silver tantalate (#12), at 6 GPa by GGA-PBEsol => average electron effective mass 0.50 m0
ZrSO (#62) by optB86b-vdW (remark: doubtful) => average electron effective mass 2.74 m0
BaGaIrO6 (#149) by r²SCAN => average electron effective mass 21.00 m0
yavapaiite-type BaZrP2O8 by r²SCAN (remark: doubtful) => average electron effective mass 1.73 m0